First-principles data

HfTe (P63mc) by DFT-LDA => volume 26 Å³ per atom
MgPtGa (P6₃/mmc) by r2SCAN meta-GGA => states at Fermi level with spin-orbit coupling 0.30 per eV per atom
cubic perovskite BaNbO₃ by isotropic Eliashberg theory in PBEsol => superconducting temperature by isotropic Eliashberg theory 0.0 K
Ti₂AsTe₆ (C2/m) by r²SCAN+rVV10 => layer thickness between outermost nuclei 3.54 Å, layer spacing in the crystal 6.67 Å, shortest contact between layers 3.76 Å
BaHfN2 (P4/nmm), interstitial H by r²SCAN with HSE06 band edges => transition level above valence band (+1/-1) 1.94 eV
Ca₄AgInN₂ (Amm2) by r2SCAN meta-GGA => volume 21 Å³ per atom
Ni₆Ga₂B (Fm-3m) by r2SCAN meta-GGA => volume 11 Å³ per atom
BaZn₂N₂ (P-3m1) by DFT (PBEsol) => volume 14 Å³ per atom
C₂₄H₂₆N₄ (P-1) by r²SCAN+rVV10 => electrons per atom (filled shells, C 2p) 2.9, band centre from the valence band top (filled shells, C 2p) -5.08 eV, electrons per atom (filled shells, H 1s) 0.7, band centre from the valence band top (filled shells, H 1s) -6.00 eV, electrons per atom (filled shells, N 2p) 3.3, band centre from the valence band top (filled shells, N 2p) -4.08 eV
MgTi2O5 (Cmcm) by r2SCAN meta-GGA => nearest neighbours (Ti–O) 1.67 Å, nearest neighbours (Mg–O) 1.98 Å
MgTa₂Ni₉ (P4/mmm) by r2SCAN meta-GGA => plasma frequency 2.19 eV, rms Fermi velocity 4.45 ×10⁵ m/s, resistivity times mean free path 52.4 ×10⁻¹⁶ Ω m², lowest plasma frequency 1.71 eV, highest plasma frequency 2.40 eV, resistivity times mean free path along best axis 44.9 ×10⁻¹⁶ Ω m²
sinhalite (MgAlBO₄), 300 K by r2SCAN meta-GGA => cubic forces at classical thermal displacements percent of harmonic 11, four phonon percent of heat carrying phonons scattering 3, tunnelling percent of conductivity 3